We ran r²SCAN on Y₂CBi [R3̄m, #166] and found that its plasma energy ħω_p is 4.14 eV, its Fermi velocity vF (rms) is 7.27 ×10⁵ m/s, its ρ0 × λ is 24.6 ×10⁻¹⁶ Ω m², its minimum plasma energy ħω_p is 1.20 eV, its maximum plasma frequency is 5.00 eV and its resistivity–mean free path product along the best axis is 17.5 ×10⁻¹⁶ Ω m². When In₃Mg₅Ba₂ [Ibam, #72] is calculated with r²SCAN, the plasma energy ħω_p is 2.73 eV, the Fermi velocity vF (rms) is 3.83 ×10⁵ m/s, the ρ0 × λ is 28.0 ×10⁻¹⁶ Ω m², the minimum plasma energy ħω_p is 2.25 eV, the maximum plasma frequency is 2.94 eV and the resistivity–mean free path product along the best axis is 24.3 ×10⁻¹⁶ Ω m². When Zr3Ni2CuAl3 [P-62m] is calculated with r²SCAN, the plasma energy ħω_p is 2.76 eV, the Fermi velocity vF (rms) is 3.14 ×10⁵ m/s, the ρ0 × λ is 22.7 ×10⁻¹⁶ Ω m², the minimum plasma energy ħω_p is 1.44 eV, the maximum plasma frequency is 4.33 eV and the resistivity–mean free path product along the best axis is 9.96 ×10⁻¹⁶ Ω m². We ran r²SCAN on Ga₂PtSr₂ [C2/m, #12] and found that its plasma energy ħω_p is 3.21 eV, its Fermi velocity vF (rms) is 4.20 ×10⁵ m/s, its ρ0 × λ is 22.5 ×10⁻¹⁶ Ω m², its minimum plasma energy ħω_p is 1.95 eV, its maximum plasma frequency is 4.41 eV and its resistivity–mean free path product along the best axis is 12.6 ×10⁻¹⁶ Ω m².